According to a search for hops corrected in HSE06 (with a learned potential, which alone relaxed some or all structures), pyrophanite (MnTiO3) (remark: here with no correction for the supercell's size) has a HSE06 hybrid-functional diffusion barrier of oxygen vacancies along the easiest route of 0.75 eV.